We ran r2SCANh on CaZn15Ta8N24 (P1) and found that its volume of the conventional unit cell (48 atoms) is 613.4 Å³ and its volume per atom is 12.78 Å³. When TiGe (F4̄3m) is calculated with DFT (PBE), the volume of the conventional unit cell is 199.6 Å³, the number of atoms in the cell is 8 and the volume per atom is 24.95 Å³. When Ca₂CuFeO₃Se (P4/nmm) is calculated with DFT (r2SCAN), the volume of the conventional unit cell is 225.6 Å³ and the number of atoms in the cell is 16. When PbZrBr₂ (P3̄m1) is calculated with r2SCAN+rVV10, the volume of the conventional unit cell is 217.4 Å³ and the number of atoms in the cell is 8. When CsRbZnSe (F4̄3m) is calculated with DFT (PBEsol), the volume of the conventional unit cell (16 atoms) is 559.8 Å³. When BaSn (P4/mmm) is calculated with PET-OMat-S (machine-learned potential), the volume of the conventional unit cell is 76.18 Å³ and the number of atoms in the cell is 2. When In₂PdAu₃Sn₃ (P3m1) is calculated with r2SCAN+rVV10, the volume of the conventional unit cell is 205.3 Å³ and the number of atoms in the cell is 9. We ran DFT (PBEsol) on HfO₂ (Pbcn) and found that its volume of the conventional unit cell is 144.3 Å³, its number of atoms in the cell is 12 and its volume per atom is 12.02 Å³. We ran DFT (r2SCAN) on MnAl₃₅ON₃₅ (P3m1) and found that its volume of the conventional unit cell is 753.8 Å³ and its number of formula units Z is 1. We ran r2SCAN+rVV10 on Rb2Ce3S6 (C2/m) and found that its volume of the conventional unit cell is 691.2 Å³ and its number of atoms in the cell is 22. When SrCaNCl (R3m) is calculated with PET-OMAD-S (machine-learned potential), the volume of the conventional unit cell (hexagonal axes, Z = 3) is 243.8 Å³. When LaAuSe₂ (C2/m) is calculated with r2SCAN+D3(BJ), the volume of the conventional unit cell is 236.3 Å³ and the number of atoms in the cell is 8. When Ra2EuUO6 (P21/c) is calculated with DFT (r2SCAN), the volume of the conventional unit cell (20 atoms) is 351.8 Å³. We ran DFT (r2SCAN) on LuNi₂In (Fm3̄m) and found that its volume of the conventional unit cell (Z = 4) is 257.1 Å³. When PdPt₃Ge₂ (Pmc2₁) is calculated with optB88-vdW, the volume of the conventional unit cell (Z = 2) is 194.2 Å³ and the volume per atom is 16.18 Å³. We ran PET-OMAD-S (machine-learned potential) on ZrSi₂N₄ (Imma) and found that its volume of the conventional unit cell is 282.6 Å³ and its number of formula units Z is 4. When K₂PdS₆ (P4₂/m) is calculated with r2SCAN+rVV10, the volume of the conventional unit cell (Z = 2) is 425.9 Å³. When ZrV3Rh12 (Im-3m) is calculated with DFT (PBEsol), the volume of the conventional unit cell is 440.5 Å³ and the number of formula units Z is 2. When BaAl₂ZrO₆ (P4/mmm) is calculated with rigid-ion Morse (force field), the volume of the conventional unit cell is 105.6 Å³ and the number of atoms in the cell is 10. When BiSc3Te6 (R3m) is calculated with r2SCAN+rVV10, the volume of the conventional unit cell (hexagonal axes, Z = 3) is 938.1 Å³. When Hf₄NbMo (Cmmm) is calculated with SevenNet-0 (machine-learned potential) (remark: doubtful: it relaxed to a cell whose proportions differ from the given one's by over 8%), the volume of the conventional unit cell is 240.6 Å³ and the number of atoms in the cell is 12. We ran DFT (PBEsol) on MoVSi2 (P2/m) and found that its volume of the conventional unit cell is 53.54 Å³ and its number of atoms in the cell is 4. We ran DFT (r2SCAN) on AlGe₃Si₆ (Imm2) and found that its volume of the conventional unit cell (20 atoms) is 426.2 Å³. We ran DFT (PBE) on CrTaO₄ (Cmmm) and found that its volume of the conventional unit cell is 133.1 Å³ and its number of formula units Z is 2.